Computed values

rhombohedral Ca3SiO5 by HSE06 -> calculated electronic band gap 4.88 eV
cubic Na3AsS3 in P213, #198, native As interstitial, defect formation energy minimized over growth conditions by r2SCAN with HSE06 band edges -> defect formation energy ΔH_D,q (q = +2, E_F = E_V) 0.36 eV, defect formation energy ΔH_D,q (q = +1, E_F = E_V) -0.02 eV, defect formation energy ΔH_D,q (q = 0, E_F = E_V) 1.59 eV, defect formation energy ΔH_D,q (q = -1, E_F = E_V) 3.95 eV
monoclinic Ga2Al4PNAs4 in Cm, #8 by LDA (remark: doubtful: it includes the strain energy of another functional's geometry) -> ΔE_f -0.47 eV per atom
orthorhombic AgCu2PS4 in Pmn21, #31, n-type carriers by HSE06+SOC -> absolute Seebeck coefficient S(T = 600 K) at doping level N = 1e+18 cm⁻³ -530 μV/K, absolute Seebeck coefficient S(T = 600 K) at doping level N = 1e+19 cm⁻³ -344 μV/K, absolute Seebeck coefficient S(T = 600 K) at doping level N = 1e+20 cm⁻³ -211 μV/K, absolute Seebeck coefficient S(T = 600 K) at doping level N = 1e+21 cm⁻³ -106 μV/K
SrF3 in P21/m by r2SCAN -> C44 40.1 GPa, C55 10.5 GPa, C66 27.3 GPa, C15 -2.2 GPa, C25 -9.0 GPa, C35 7.9 GPa
monoclinic Y6PtP2S3 in C2/m, #12 by r2SCAN -> nearest-neighbour Y–P distance 2.77 Å, nearest-neighbour Y–S distance 2.78 Å, nearest-neighbour Y–Pt distance 2.80 Å
monoclinic Ba3B2Se6 in C2/m, #12 by r2SCAN+rVV10 -> hole effective mass along the a axis 0.34 m₀, m_h* along b 0.42 m₀
Ba2MgP2 in Cmc21 by r2SCAN+rVV10 -> one-dimensional r.m.s. amplitude of vibration of barium atoms at 0 K 0.040 Å, one-dimensional r.m.s. amplitude of vibration of magnesium atoms at 0 K 0.060 Å, one-dimensional r.m.s. amplitude of vibration of phosphorus atoms at 0 K 0.054 Å
Se impurity in Ru by r2SCAN -> concentration derivative of the stacking fault energy -54.226 mJ/m² per at.%, stacking fault energy of the pure metal 702.062 mJ/m², excess volume per solute atom 2.529 Å³
monoclinic BaCo2Sn4O11 in C2/c, #15 by r2SCAN+U shifted to the HSE06 gap -> calculated absorption onset relative to the band gap 1.25 eV, direct absorption edge (α = 10 μm⁻¹) 4.71 eV, direct-transition absorption coefficient α(589 nm) 0.00 per μm, maximum theoretical PV efficiency for a 0.5-micrometer-thick absorber (direct absorption only) 1.2 %
monoclinic Y4GaSn in C2/c, #15 by r2SCAN -> total magnon bandwidth W_mag 492 meV
rhombohedral ordered InP0.25As0.25Sb0.5 in R3m, #160 by MACE-MPA-0+D3(BJ) (machine-learned potential) -> ΔE_f -0.07 eV per atom
AuCl3 in P21/c, +2.25% biaxial strain in the (001) plane, other dimensions held by rMS-RPBEl -> median of the optical transition energies 4.820 eV
Bi2Al4O9(001) on top of cubic carbon(100) by r2SCAN+rVV10 -> shortest distance across the interface 1.22 Å, interface dipole (ID) -0.630 eV
tetragonal MgIrGa in I4mm, #107, (001)-plane biaxial strain: +1% by r2SCAN -> lowest zone-center optical phonon frequency (negative if imaginary) 162.5 cm^-1
orthorhombic Sc4NbP5 in Immm, #71 by r2SCAN-L -> near-Fermi-level density of states (DOS, window half-width ≈ 0.2 eV) 0.273 states/eV per atom